Simulation summary

* Mg$_5$Si$_3$ [No. 140]: r²SCAN energy above the hull (EAH) 132 meV/atom, cohesive energy 2.88 eV atom⁻¹, N(E$_F$) 0.30 per eV per atom, unrenormalised electronic heat capacity coefficient 5.68 mJ/(mol K²), D$_{calc}$ 2.21 g/cc
* LaNi$_2$Sn$_2$ [No. 129]: r²SCAN energy above the hull (EAH) 0.0 meV/atom, cohesive energy 4.53 eV atom⁻¹, N(E$_F$) 0.63 per eV per atom, unrenormalised electronic heat capacity coefficient 7.45 mJ/(mol K²), D$_{calc}$ 8.07 g/cc, ΔE$_f$ with SOC -0.575 eV atom⁻¹
* monazite-type BiPO4 [P21/c]: r²SCAN vibrational contribution to the entropy at 50 K 13.8 J/(mol K), vibrational contribution to the entropy at 100 K 39.0 J/(mol K), vibrational contribution to the entropy at 200 K 85.2 J/(mol K), vibrational contribution to the entropy at 298 K 121.8 J/(mol K), vibrational contribution to the entropy at 600 K 205.2 J/(mol K), vibrational contribution to the entropy at 1000 K 275.4 J/(mol K) [measured: standard entropy 123 J/(mol K) (monoclinic)]
* Ba3ZnFe2O9 [P-3m1]: r2SCAN+U energy above the hull (EAH) 84 meV/atom, N(E$_F$) 0.35 per eV per atom, unrenormalised electronic heat capacity coefficient 12.4 mJ/(mol K²), D$_{calc}$ 6.47 g/cc
* Sc$_2$Au$_3$Al [No. 164]: r²SCAN energy above the hull (EAH) 83 meV/atom, cohesive energy 4.42 eV atom⁻¹, N(E$_F$) 0.48 per eV per atom, unrenormalised electronic heat capacity coefficient 6.78 mJ/(mol K²), D$_{calc}$ 10.76 g/cc, ΔE$_f$ with SOC -0.792 eV atom⁻¹
* KBaBO$_3$ [No. 12]: r2SCAN+rVV10, harmonic upper-to-lower edge frequency ratio of the lowest phonon band gap (r2SCAN, 1 if no gap) 1.7, phonon zero-point energy computed with the r2SCAN functional 74.8 meV/atom, S$_{vib}$(298 K, r2SCAN) 148.2 J/(mol K)
* Sc4PtAl3 [P4/mmm]: r²SCAN energy above the hull (EAH) 37 meV/atom, cohesive energy 4.76 eV atom⁻¹, N(E$_F$) 0.36 per eV per atom, unrenormalised electronic heat capacity coefficient 6.80 mJ/(mol K²), D$_{calc}$ 5.04 g/cc, ΔE$_f$ with SOC -0.684 eV atom⁻¹
* Sr$_2$Mg$_{17}$ [No. 194]: r²SCAN heat capacity C$_v$ at 50 K 125 J/(mol K), heat capacity C$_v$ at 100 K 298 J/(mol K), heat capacity C$_v$ at 200 K 416 J/(mol K), heat capacity C$_v$ at 298 K 446 J/(mol K), heat capacity C$_v$ at 600 K 467 J/(mol K), heat capacity C$_v$ at 1000 K 471 J/(mol K)